Formula & Symmetry & System & Theory & Result \\
\hline
InAl4P4Sb & R3m & - & LDA & lowest optical phonon frequency at Γ (imaginary shown as negative) 40.96 1/cm \\
Hf2NbSe2Te4 & P3m1 & +4.5% biaxial strain in the (0001) plane & r2SCAN+D3(BJ) & unit cell dimension a 3.957 Å; c-axis lattice parameter 19.37 Å; ρ_calc 7.071 g/cm^3; ⟨dNN⟩ 2.811 Å; shortest center-to-vertex distance in the Hf coordination polyhedron 2.710 Å; longest Hf bond length in the first coordination shell 2.876 Å \\
Cu2ScAlO4 & P-3m1 & T/K = 600 & r2SCAN & median MFP of heat-carrying phonons 15 nm; median heat-carrier speed 4.2 km s⁻¹; κ-weighted median phonon relaxation time 3.5 ps \\
Sr4Ca3Pt2 & C2/m & - & r2SCAN & mean Bader basin volume V_Bader of Sr 33.5 Å3; mean Bader basin volume V_Bader of Ca 33.2 Å3; mean Bader basin volume V_Bader of Pt 51.3 Å3 \\
Hf2ZrN & Cmmm & - & HSE06 & density of states within about 0.2 eV of the Fermi energy 0.312 states/eV per atom; avg. Fermi velocity vF 5.144 10⁵ m/s; arithmetic mean of the Voigt and Reuss shear moduli 81.45 GPa; Young's modulus (Voigt–Reuss–Hill average) 206.0 GPa; νH 0.264; aggregate compressional wave velocity VP 4.845 km s⁻¹ \\
LaNi2Pt3 & P6/mmm & - & r2SCAN & electron occupation of the 5d subshell per lanthanum atom 2.1; EF-referenced center of mass of the occupied La 5d partial DOS -3.27 eV; electron occupation of the 4f subshell per lanthanum atom 0.2; EF-referenced center of mass of the occupied La 4f partial DOS -2.08 eV; electron occupation of the 3d subshell per nickel atom 8.8; EF-referenced center of mass of the occupied Ni 3d partial DOS -1.64 eV \\
PdTe4 & Pmna & - & r2SCAN+rVV10 & bulk elastic modulus 41 GPa \\
Cs5GeP3 & Pnma & - & r2SCAN+rVV10 & energy above the hull (EAH) 0.0 meV atom⁻¹; E_coh per atom 2.60 eV atom⁻¹; ρ_calc 4.22 g/cm^3 \\